Be1 Mg2 O3 (Pnma); r²SCAN; cell volume 210.7 Å³; number of formula units Z 4
monoclinic potassium hexabromostannate; r2SCAN+rVV10; unit cell volume (Z = 2) 575.3 Å³
Ag1 Au1 Na6 O2 (P-6m2); r²SCAN; conventional cell volume (Z = 1) 224.1 Å³
Al1 Ga1 In4 N6 (Cm); PET-MAD-S 1.6 (machine-learned potential); unit-cell volume 331.0 Å³; number of atoms in the cell 24
Ba1 Ge1 Mg1 (P213); GGA-PBEsol; volume of the conventional unit cell (12 atoms) 372.0 Å³
B1 S3 Sb1 Se1 (P1); r2SCAN+rVV10; cell volume 1668 Å³; number of formula units Z 12; volume per atom 23.17 Å³
Ba1 Ni1 Pb3 (I4mm); PET-OMat-S (machine-learned potential); cell volume 289.8 Å³; number of formula units Z 2
Au1 Cu1 Mg4 Rh2 (R-3m); r²SCAN; unit cell volume (hexagonal axes, 24 atoms) 367.9 Å³
Rb2KNpF8 (I-4m2); r2SCAN+U; unit cell volume 442.6 Å³; number of formula units Z 2; volume per atom 18.44 Å³
anatase titania; GGA-PBE; volume of the unit cell (12 atoms) 140.0 Å³; volume per atom 11.66 Å³
Ca2 Ga9 Na1 Zn2 (Immm); r²SCAN; conventional cell volume (Z = 2) 530.3 Å³; volume per atom 18.94 Å³
CaBe4CN2 (R-3m); r²SCAN; cell volume V (hexagonal axes, Z = 3) 196.8 Å³
Lu1 N4 Sc3 (P-43m); r²SCAN; unit-cell volume (Z = 1) 120.8 Å³; volume per atom 15.10 Å³
Hf3 S4 Se2 (P3m1); PET-MAD-S 1.6+D3(BJ) (machine-learned potential); unit cell volume 208.9 Å³; number of atoms in the cell 9
Hf2 N4 V1 Zr1 (Pmmm); HISS; volume of the unit cell (Z = 1) 89.91 Å³
Al3 Ga1 N4 (Pm); PET-MAD-S 1.6+D3(BJ) (machine-learned potential); cell volume V 84.46 Å³; number of formula units Z 1
B2 Ga2 O7 Sr1 (R32); GGA-PBEsol; unit cell volume (hexagonal axes, Z = 3) 525.6 Å³; volume per atom 14.60 Å³
bcc iron (Im-3m); r²SCAN; unit-cell volume (2 atoms) 23.45 Å³
Hf3 O8 Sn1 (Immm); TM; unit-cell volume 298.9 Å³; number of formula units Z 2
Ga3 Pt2 (P-3m1); PET-OMat-S (machine-learned potential); unit cell volume 85.22 Å³; number of atoms in the cell 5
B6 Nb1 Zr2 (P6/mmm); r²SCAN; volume of the unit cell (Z = 1) 89.15 Å³
ordered K1.5Na0.5S (Ibam); HSEsol; cell volume (24 atoms) 784.3 Å³; volume per atom 32.68 Å³
P2 Y1 Zr1 (P4/mmm); r²SCAN; volume of the unit cell 81.76 Å³; number of formula units Z 1
Cu2In (C2/c); r²SCAN; unit-cell volume (Z = 4) 177.4 Å³